Simulation summary

According to DFT-r2SCAN, κ-phase Hf<sub>9</sub>W<sub>4</sub>Co has an incompressibility of 154 GPa.
At the DFT-r2SCAN level, Pt<sub>2</sub>AuGa (P4/mmm, No. 123) shows an incompressibility of 199 GPa.
According to DFT-r2SCAN, Y5FeNi (Cc) has an incompressibility of 50 GPa.
At the r²SCAN+U level, BaTiF5 (C2/c) shows an incompressibility of 52 GPa.